Simulation summary

Calculations on YTaS$_{4}$ [No. 10] with BEEF-vdW yield a theoretical smallest direct gap of 0.503 eV.

With r²SCAN, we obtain for NpI$_{3}$ [No. 176] (remark: not the ground state; doubtful) a bulk modulus of 20 GPa.

Calculations on hexagonal Hf$_{5}$Al$_{3}$N(10$\bar{1}$0) on an orthorhombic Sc$_{2}$Te$_{3}$(001) substrate with r2SCAN+rVV10 (remark: this method failed a lab check: work of separation) yield a work of separation W$_{sep}$ of 1.13 J/m².

Calculations on Co$_{2}$Rh$_{4}$GaAl [No. 123] with r²SCAN yield a net magnetization of 0.75 μB per atom.

Calculations on the (11-20) surface of V3AsTe3 [P63/m] (ending in half a plane of As over V) with r²SCAN yield a surface formation energy of 0.71 J/m².

With r²SCAN, we obtain for Ta$_{4}$Ru$_{5}$Zn [No. 123] an ε$_{2}$^inter(3 eV) of 28 and an ε$_{2}$^inter(5 eV) of 14.

Calculations on Ac2Ti2O7 [Cmc21] with r²SCAN yield a ΔH$_{f}$ of -3.64 eV/atom.

Calculations on the (010) facet of Si$_{5}$CGe$_{4}$ [No. 8] (d$_{slab}$ = 3.7 Å) with r²SCAN (remark: doubtful: it includes the strain energy of another functional's geometry) yield a surface formation energy of 0.99 J/m².